Simulation summary

r²SCAN predicts that Na2Pd(NO3)4 in P21/c has a unit-cell volume of 495.5 Å³, a number of formula units Z of 2 and a volume per atom of 13.04 Å³.